First-principles data

[DFT-r2SCAN] Al4GeO4 (Cmc21): cell volume (Z = 4) = 557.8 Å³
[DFT-PBEsol] Ca4RuIrRh2N4 (Fmmm): volume of the unit cell (48 atoms) = 739.9 Å³
[DFT-PBEsol] Zr6Zn4InSn (I4/mmm): cell volume V (Z = 2) = 454.4 Å³, volume per atom = 18.93 Å³
[DFT-PBEsol] NbPt5Pd2 (I4/mmm): cell volume = 241.5 Å³, number of formula units Z = 2, volume per atom = 15.09 Å³
[PET-OMat-S (machine-learned potential)] Pb2FeNbO6 (P4/mmm) (remark: not the ground state): cell volume V (Z = 1) = 133.2 Å³
[DFT-r2SCAN] Sc4CoPt (I422): unit cell volume (12 atoms) = 238.2 Å³
[DFT-r2SCAN] VW2 (I4/mmm): unit cell volume (6 atoms) = 89.58 Å³, volume per atom = 14.93 Å³
[DFT-PBEsol] Zr2C (P-31m): cell volume = 148.7 Å³, number of formula units Z = 3
[SG4] Pb3Ga3Ge2SbO14 (P321): unit-cell volume (23 atoms) = 316.5 Å³, volume per atom = 13.76 Å³
[CHGNet 0.3.0 (machine-learned potential)] MoAlGe (P3212): cell volume (9 atoms) = 137.4 Å³
[DFT-PBEsol] Sc8Ir4ZnIn (C2/m): volume of the unit cell = 531.2 Å³, number of formula units Z = 2, volume per atom = 18.97 Å³
[r2SCAN+rVV10] Ba4SnS5 (I4/m): unit-cell volume = 620.8 Å³, number of atoms in the cell = 20
[DFT-r2SCAN] Zn4CO (P1): unit cell volume (72 atoms) = 958.3 Å³, volume per atom = 13.31 Å³
[DFT-r2SCAN] Au5Sn (R32): cell volume (hexagonal axes, 18 atoms) = 331.0 Å³, volume per atom = 18.39 Å³
[rVV10] Cd2Sn2S3Te (Amm2): unit cell volume (16 atoms) = 410.3 Å³
[CHGNet 0.3.0 (machine-learned potential)] corundum-type V2O3 (R-3c): unit cell volume (hexagonal axes) = 322.5 Å³, number of formula units Z = 6
[DFT-r2SCAN] Ba5(PO4)3Br (P63/m): conventional cell volume = 717.4 Å³, number of atoms in the cell = 42
[DFT-r2SCAN] Ca2Pt(OH)2S2 (C2/m): unit cell volume (Z = 2) = 292.5 Å³
[DFT-r2SCAN] RuB4S4 (P1): volume of the unit cell (9 atoms) = 108.3 Å³
[DFT-r2SCAN] Sr3Sc2O5Se (P4/mmm): cell volume (Z = 1) = 182.6 Å³
[SevenNet-l3i5 (machine-learned potential)] Pt7NiGe4Si4 (Pm): volume of the conventional unit cell (16 atoms) = 252.5 Å³
[PET-MAD-S 1.6 (machine-learned potential)] beta-Zr2N2S: unit-cell volume (Z = 2) = 146.0 Å³, volume per atom = 14.60 Å³
[DFT-HSE06] AgSbTe2 (R-3m): unit-cell volume (hexagonal axes, 12 atoms) = 339.8 Å³
[rev-vdW-DF2] CoSe2 (C2/m): conventional cell volume (Z = 6) = 314.9 Å³
[DFT (LDA)] YZr3N4 (Pm-3m): unit cell volume = 96.56 Å³, number of atoms in the cell = 8
[DFT-r2SCAN] Sc3B5Bi (P-3m1): conventional cell volume (Z = 2) = 235.4 Å³
[DFT-r2SCAN] CrFeB2 (Cmcm): cell volume V = 134.4 Å³, number of atoms in the cell = 16
[DFT-r2SCAN] Y4RuIr (P21/c): unit cell volume (Z = 2) = 316.1 Å³
[DFT-r2SCAN] ZnTiN2 (I-42d): cell volume = 192.0 Å³, number of atoms in the cell = 16, volume per atom = 12.00 Å³
[DFT-r2SCAN] In2CH2 (I-4m2): conventional cell volume = 183.8 Å³, number of formula units Z = 2
[DFT-PBEsol] RbHSe (P21/m): cell volume V = 168.6 Å³, number of atoms in the cell = 6
[HSE03] Ni5SiAs (P4/mmm): unit cell volume (Z = 1) = 80.62 Å³